DFT results

AsGa₄PSb₂ (Pmm2, no. 25) by PBEsol+D4+SOC → conventional cell volume (8 atoms) 193.5 Å³
HfSe₂SnTe₂ (Pm, no. 6) by optB88-vdW → unit-cell volume (Z = 1) 184.6 Å³